First-principles data

compound	theory	remark	work of separation [J/m²]
hexagonal WN(0001)/monoclinic La2SiO5(100) interface	r2SCAN+rVV10	this method failed a lab check: work of separation	1.75